crystal, space group, case, method, result
TiMnRu2, P4/mmm, -, r²SCAN, quadrupole coupling size (Mn) 1.11 MHz; highest NQR line (Mn) 0.334 MHz; field gradient Vzz (Ru) -2.77 ×10²¹ V/m²; field gradient's asymmetry (Ru) 0.28; quadrupole coupling size (Ru) 30.8 MHz; highest NQR line (Ru) 9.10 MHz
Mg4SnZnO6, C2/m, -, GGA-PBEsol, volume 10.6 Å³/atom
tetragonal ErBi₂O₄Cl, P4/mmm, "H interstitial, in the growth environment that most promotes this defect", r2SCAN with HSE06 band edges, formation energy with Fermi level in mid gap 0.25 eV
orthorhombic Rb₂Pt₃S₄, Fmmm, -, r2SCAN+rVV10, highest phonon frequency 393 cm-1; mean phonon frequency 175 cm-1; Debye temperature of the mean phonon frequency 335 K; widest phonon gap 66 cm-1; zero point energy 32.5 meV/atom; isochoric specific heat at 298 K 0.234 J/(g K)